Calculated properties

crystal  space group  method  result
In3Bi2  C2/c  r2SCAN+rVV10  cell volume V (20 atoms) 613.2 Å³
CaY2GeO6  R-3  MS1  cell volume V (hexagonal axes) 384.0 Å³; number of formula units Z 3
B2 RuAl  Pm-3m  r2SCAN+rVV10  cell volume V (2 atoms) 26.39 Å³; volume per atom 13.19 Å³
La2BiAl3O9  Cmmm  SevenNet-0 (machine-learned potential)  cell volume V 329.2 Å³; number of atoms in the cell 30
In2TeS  Pmn21  r2SCAN+rVV10  cell volume V 226.6 Å³; number of formula units Z 2
SrO2  Immm  optB88-vdW  cell volume V (Z = 2) 93.54 Å³; volume per atom 15.59 Å³
Ni2Cr3O12  P21/c  r2SCAN  cell volume V 869.7 Å³; number of atoms in the cell 68
Cu3SiSe4  I-42m  HSE06+D3  cell volume V (Z = 2) 317.4 Å³
ZnCl2  R-3m  LDA  cell volume V (hexagonal axes) 176.5 Å³; number of atoms in the cell 9
AuNi2VS4  P-42m  PBEsol  cell volume V (Z = 1) 154.5 Å³
YCu3Sb2  P-3m1  HSE06  cell volume V 115.8 Å³; number of atoms in the cell 6
TiSiN2O  Cc  r2SCAN  cell volume V (Z = 4) 281.6 Å³; volume per atom 14.08 Å³